Formula & Symmetry & Theory & Result \\
\hline
CrAu12Zn3 & P4/mmm & r²SCAN & Cr-3d N(E$_{F}$) per eV per Cr atom 0.38; Au-5d N(E$_{F}$) per eV per Au atom 0.10; Zn-3d N(E$_{F}$) per eV per Zn atom 0.003 \\
tetragonal Ir$_{4}$PtGa$_{5}$ & P4/mmm & r²SCAN & Ir-5d N(E$_{F}$) per eV per Ir atom 0.25; Pt-5d N(E$_{F}$) per eV per Pt atom 0.15; Ga-4s N(E$_{F}$) per eV per Ga atom 0.061; Ga-4p N(E$_{F}$) per eV per Ga atom 0.10 \\
CaSc3Pd4 & P4/mmm & r²SCAN & Ca-3d N(E$_{F}$) per eV per Ca atom 0.46; Sc-3d N(E$_{F}$) per eV per Sc atom 0.66; Pd-4d N(E$_{F}$) per eV per Pd atom 0.14 \\
tetragonal Ce$_{4}$UO$_{10}$ & I4/m & r2SCAN+U & Ce-5d N(E$_{F}$) per eV per Ce atom 0.018; Ce-4f N(E$_{F}$) per eV per Ce atom 1.80; U-6d N(E$_{F}$) per eV per U atom 0.009; U-5f N(E$_{F}$) per eV per U atom 0.17; O-2p N(E$_{F}$) per eV per O atom 0.014 \\